First-principles data

r2SCAN meta-GGA gives orthorhombic ordered Hf$_{0.5}$Zr$_{0.5}$B$_4$ in #38 a unit cell volume of 175.4 Å³ and a number of atoms in the cell of 20.

r2SCAN meta-GGA gives orthorhombic Sr$_3$PdGa$_2$ in #62 a unit cell volume of 741.1 Å³ and a number of formula units Z of 4.

r2SCAN+rVV10 predicts that KNbN2 in C2/c has a unit cell volume of 626.2 Å³ and a number of formula units Z of 8.

HSE06 hybrid DFT predicts that Cu2O in Cmcm has a unit cell volume of 169.0 Å³, a number of formula units Z of 4 and a volume per atom of 14.09 Å³.

DFT (PBEsol) gives rhombohedral Zn$_2$HfSiO$_6$ in #146 a unit cell volume (hexagonal axes, Z = 3) of 304.2 Å³.

DFT-LDA gives tetragonal YPd$_5$Sb in #123 a unit cell volume of 120.1 Å³ and a number of atoms in the cell of 7.

SevenNet-l3i5 (machine-learned potential) gives orthorhombic RuIr$_3$O$_8$ in #71 a unit cell volume (24 atoms) of 262.8 Å³.

optPBE-vdW gives B1 cerium nitride a unit cell volume (8 atoms) of 130.4 Å³ and a volume per atom of 16.30 Å³.